Simulation summary

| Crystal | Space group | Case | Method | Remark | Result |
|---|---|---|---|---|---|
| Al2Mo3O12 (aluminium molybdate) | Pbcn, no. 60 | F_O, defect on 8d at 0.24, 0.18, 0.49, under the growth conditions where it forms most easily | r2SCAN with HSE06 band edges | further charges may be stable | defect formation energy at the valence band maximum (q = +1) -1.85 eV; defect formation energy at the valence band maximum (q = 0) 1.82 eV |
| HgZnS2 | Cm, no. 8 | Li_Zn, lattice site 2a (0.75 0 0.24), growth environment most favourable for its incorporation | r2SCAN with HSE06 band edges | further charges may be stable | defect formation energy at the valence band maximum (q = +1) 0.75 eV; defect formation energy at the valence band maximum (q = -1) 0.99 eV |
| chalcopyrite cadmium tin diarsenide | - | As_i, in the growth environment that most promotes this defect | r2SCAN+rVV10 with HSE06 band edges | - | defect formation energy at the valence band maximum (q = +3) 2.41 eV; defect formation energy at the valence band maximum (q = +2) 2.02 eV; defect formation energy at the valence band maximum (q = +1) 1.89 eV; defect formation energy at the valence band maximum (q = 0) 2.16 eV |
| Bi3(TeO6)(BO3) | P6_3, no. 173 | Be_B, in the growth environment that most promotes this defect | r2SCAN with HSE06 band edges | further charges may be stable | defect formation energy at the valence band maximum (q = +1) 1.24 eV; defect formation energy at the valence band maximum (q = -1) 2.55 eV |